Computed values

r2SCAN with HSE06 band edges run on Cu contact on InAs(110) (remark: this method failed a lab check: a barrier's change between two contacts on one III–V crystal; this method failed a lab check: a barrier's change between two nitrides or other such compounds on Si or Ge) finished: electron barrier = -0.49 eV, hole barrier = 0.73 eV [measured: Cu on InAs: Schottky barrier for holes = 0.38 eV ((110) face, 80 K, p-type, atomically clean or etched surface)]
Boltzmann equation in r2SCAN run on beryllium aluminum oxide (R-3), temperature: 300 finished: mean lattice thermal conductivity at 300 K by the Boltzmann equation in r2SCAN = 36.74 W/(m K), lattice thermal conductivity in its worst direction at 300 K by the Boltzmann equation in r2SCAN = 30.20 W/(m K), ratio of the best direction's lattice thermal conductivity to the worst's at 300 K by the Boltzmann equation in r2SCAN = 1.65, mean width of the phonons, as a share of their frequency, at 300 K by the Boltzmann equation in r2SCAN = 0.40 %, share of the lattice thermal conductivity that is tunnelling between modes at 300 K by the Boltzmann equation in r2SCAN = 2.64 % [measured: BeAl2O4 (olivine, Pnma): thermal conductivity = 0.23 W/(cm K) (single crystal)]
r2SCAN+rVV10 run on CrPSeS3 (C2/m) finished: isochoric specific heat at 298 K = 0.497 J/(g K)
r2SCAN+U run on NiV(BO3)2 (P-1), T = 600 K finished: median free path (heat carriers) = 11 nm, median speed (heat carriers) = 4.3 km/s, median lifetime (heat carriers) = 2.3 ps
r2SCAN+rVV10 run on SnPbO2 (Pma2), superlattice period 1 + 1 finished: volume = 18.3 Å³ per atom
r2SCAN+rVV10 run on KHgICl2 (P2_1/m) finished: nearest neighbours (Hg–Cl) = 2.50 Å, nearest neighbours (Hg–I) = 2.66 Å, nearest neighbours (K–Cl) = 3.11 Å
r2SCAN+rVV10 shifted to the HSE06 gap run on BiAsSe3 (P2_1/m) finished: refractive index at 589 nm (at 5° from a) = 4.45, refractive index at 589 nm (along b) = 5.82, refractive index at 589 nm (nearly perpendicular to the ab plane) = 5.55
r2SCAN+U run on TlBa2Cu2CmO7 (Pmm2) finished: volume = 14.7 Å³ per atom
GGA-PBEsol run on CoAu2CuGe2 (C2/m), on the lattice of CoAu2CuSn2 finished: mean distance to the nearest neighbour = 2.653 Å, mean distance from the Ge site to its 9 nearest neighbours = 2.761 Å
r2SCAN + SOC run on Zn2SiTe4 (I-42m) finished: undoped Seebeck coefficient (a, 900 K) = -39 μV/K, undoped Seebeck coefficient (c, 900 K) = 63 μV/K
r2SCAN meta-GGA run on Ba(O2)F (Cm) finished: mean Bader charge (Ba) = 1.69 e, mean Bader charge (O) = -0.43 e, mean Bader charge (F) = -0.84 e
r2SCAN meta-GGA run on beryllium selenide (P4_2/mnm) finished: volume = 18.0 Å³ per atom
r2SCAN+rVV10 run on Au(111) on GeO2(0001) (quartz structure) (remark: this method failed a lab check: a work of adhesion's change between two substrates) finished: work of separation = 0.42 J/m², work of adhesion (at most twice the metal's surface energy) = 0.42 J/m², contact angle = 131 degrees
r2SCAN meta-GGA run on CaY2Se3 (Immm) finished: plasma frequency = 4.76 eV, rms Fermi velocity = 7.49 ×10⁵ m/s, resistivity times mean free path = 16.8 ×10⁻¹⁶ Ω m², lowest plasma frequency = 3.88 eV, highest plasma frequency = 5.25 eV, resistivity times mean free path along best axis = 14.8 ×10⁻¹⁶ Ω m²
r2SCAN+U run on CaCuW2O8 (P-1) finished: field gradient Vzz (Ca) = 4.24 ×10²¹ V/m², field gradient's asymmetry (Ca) = 0.23, quadrupole coupling size (Ca) = 4.18 MHz, highest NQR line (Ca) = 0.891 MHz, field gradient Vzz (Cu) = -13.2 ×10²¹ V/m², field gradient's asymmetry (Cu) = 0.14
r2SCAN+rVV10 run on monolayer HfS2 on Au(111) finished: unrelaxed work of separation = 0.538 J/m², spacing = 2.809 Å, work function of the contact = 5.305 eV, change of vacuum level on adding the sheet = -0.174 eV
r2SCAN+rVV10 run on C4H6O6Zn (P21/c) finished: electrons per atom (filled shells, Zn 3d) = 10, band centre from the valence band top (filled shells, Zn 3d) = -3.87 eV, electrons per atom (filled shells, H 1s) = 0.5, band centre from the valence band top (filled shells, H 1s) = -6.40 eV, electrons per atom (filled shells, C 2p) = 2.4, band centre from the valence band top (filled shells, C 2p) = -4.80 eV
r2SCAN meta-GGA run on GdBiO3 (R-3), T = 300 K finished: median free path (heat carriers) = 25 nm, median speed (heat carriers) = 2.0 km/s, median lifetime (heat carriers) = 13 ps
r2SCAN meta-GGA run on BaPt2S3 (P4_12_12), T = 300 K finished: frequency below which heat is carried in 100 nm grains (50%) = 55 cm-1, frequency below which heat is carried in 100 nm grains (90%) = 365 cm-1
r2SCAN+rVV10 run on C15H19NO2 (P-1) finished: electron mass (at 5° from [111]) = 8.8 m_e, electron mass (at 13° from [11−1]) = 10 m_e, electron mass (at 16° from [1−10]) = 24 m_e
r2SCAN+rVV10 run on KCd2Cl5 (Cmcm) finished: electron density of states mass = 0.46 m_e, effective density of conduction states at 300 K = 7.8e+18 per cm³, distance to the next conduction band = 0.51 eV, hole mass = 1.3 m_e, hole density of states mass = 4.4 m_e, effective density of valence states at 300 K = 2.3e+20 per cm³
HSE06 hybrid DFT run on SrCa2AsN (P4/mmm) finished: electronic permittivity = 7.61, refractive index = 2.76, birefringence = 0.157, reflectance below the gap = 0.219, electronic polarisability = 18.9 Å³ per formula unit
r2SCAN meta-GGA run on MgCdCu4O6 (Pmm2) finished: lowest optical phonon at the zone centre (negative if imaginary) = 78.47 cm⁻¹
r2SCAN+rVV10 run on non-crystalline Hf-Ti-O (cation ratio Hf:Ti = 55:45) (remark: a learned potential made the glass) finished: density = 7.104 g/cm³, Young's modulus = 129.618 GPa, mean coordination of the cations = 6.010, mean bond length = 2.032 Å, formation energy = -3.538 eV/atom
r2SCAN meta-GGA run on CaNiPu2N4 (Cmcm) finished: energy of formation = -1.10 eV per atom
r2SCAN+rVV10 with HSE06 band edges run on SrZn2Sb2 (P-3m1), O_Sb, growth conditions most conducive to defect formation finished: formation energy with Fermi level at valence band top (charge +1) = 2.02 eV, formation energy with Fermi level at valence band top (charge 0) = 1.43 eV, formation energy with Fermi level at valence band top (charge -1) = 1.44 eV
PET-OMAD-S+D3(BJ) (machine-learned potential) run on CsKBa2Sb2 (P-6m2), superlattice period 2 + 2 finished: bulk modulus = 27 GPa
r2SCAN meta-GGA run on SmMoO4Cl (C2/m), at 300 K finished: median free path (heat carriers) = 15 nm, median speed (heat carriers) = 2.6 km/s, median lifetime (heat carriers) = 5.0 ps
r2SCAN+rVV10 run on non-crystalline indium tin silicon oxide (Sn/(In+Sn+Si) = 0.34, Si/(In+Sn+Si) = 0.3) (remark: a learned potential made the glass) finished: density = 5.35 g/cm³
r2SCAN+rVV10 run on amorphous Si94Ca6 oxynitride with 52% N (remark: a learned potential made the glass) finished: Cahill-Pohl minimum thermal conductivity at 300 K = 1.4 W/(m K), Cahill-Pohl minimum thermal conductivity at high temperature = 1.9 W/(m K), longitudinal speed of sound = 8.48 km/s, transverse speed of sound = 4.88 km/s
SCAN run on SrPtZn (P63/mmc) (remark: doubtful) finished: density of states within about 0.2 eV of the Fermi level = 0.359 states/eV per atom
r2SCAN + SOC run on Ba3Ca2Si2N6 (C2/c), hole-type charge carriers finished: Seebeck coefficient at 900 K (doping 1e+18 per cm³) = 734 μV/K, Seebeck coefficient at 900 K (doping 1e+19 per cm³) = 535 μV/K, Seebeck coefficient at 900 K (doping 1e+20 per cm³) = 338 μV/K, Seebeck coefficient at 900 K (doping 1e+21 per cm³) = 152 μV/K